Task: estimate the PBEsol result for YLu₂ScO₆ in P1.
Answer: elastic Debye temperature 438.2 K

Q: What does PET-OMAD-S (machine-learned potential) give for GeSi3C3Sn in Pm?
A: The elastic Debye temperature is 602.2 K.

Task: estimate the PBEsol result for IrCuZnAl in I-4m2.
Answer: elastic Debye temperature 340.8 K

Task: estimate the HSE06 result for ordered LaP₀.₂₅As₀.₂₅Sb₀.₅ in P2/m.
Answer: elastic Debye temperature 268.6 K

Q: What does r2SCAN give for Fr3CsCuBr3 in Amm2?
A: The elastic Debye temperature is 90.24 K.

Q: What does PBEsol give for NbNi₂Al in P4/mmm (lattice fixed to that of NbPd₂Al)?
A: The elastic Debye temperature is 376.6 K.
In experiments on unstrained NbNi2Al (Heusler, Fm-3m), the Debye temperature is 280 K.

Q: What does PBEsol give for TiTaFeCo in F-43m?
A: The elastic Debye temperature is 364.1 K.

Task: estimate the PBEsol result for Ba₄SbICl₄ in Cm.
Answer: elastic Debye temperature 146.1 K

Q: What does SevenNet-0 (machine-learned potential) give for LaScAl4 in F-43m (1 + 1 superlattice)?
A: The elastic Debye temperature is 303.4 K.

Q: What does r2SCAN give for Mg2Pb2P3As in C2 (on the lattice of Mg2Sn2P3As)?
A: The elastic Debye temperature is 240.7 K.

Q: What does HSE06 give for Ta₃ZrC₄ in Pmmm?
A: The elastic Debye temperature is 634.6 K.

Task: estimate the PBEsol+SOC result for K₂H₂S in C2/c.
Answer: elastic Debye temperature 268.9 K

Task: estimate the PBEsol result for Be₂CdZn₂Te₅ in I-4m2.
Answer: elastic Debye temperature 236.4 K

Task: estimate the PBEsol result for K₂PbZrTe₄ in P2/m.
Answer: elastic Debye temperature 182.7 K

Task: estimate the PBEsol result for MoIn₂SbO₈ in Cmmm (remark: not the ground state).
Answer: elastic Debye temperature 502.1 K

Task: estimate the PBEsol result for Ba₂MgCrO₆ in Fm-3m.
Answer: elastic Debye temperature 523.3 K

Q: What does GFN1-xTB (tight binding) give for SiGe₁₁ in C222?
A: The elastic Debye temperature is 308.2 K.

Task: estimate the PBEsol result for MgInAlTe₄ in I-4.
Answer: elastic Debye temperature 180.5 K

Q: What does N12 give for Ba₂Ag₂S₂Se in C2/m?
A: The elastic Debye temperature is 190.7 K.

Task: estimate the PET-MAD-S 1.6+D3(BJ) (machine-learned potential) result for ordered In₀.₇₅Ga₀.₂₅SeTe in P1.
Answer: elastic Debye temperature 166.9 K

Task: estimate the PBEsol result for Na₂SnTeO₆ in R-3.
Answer: elastic Debye temperature 525.3 K

Task: estimate the PBEsol result for ordered TiPtSn₀.₅Si₀.₅ in P-4m2.
Answer: elastic Debye temperature 335.6 K

Q: What does PET-OMat-S (machine-learned potential) give for B₂NP in Pmn2₁?
A: The elastic Debye temperature is 1237 K.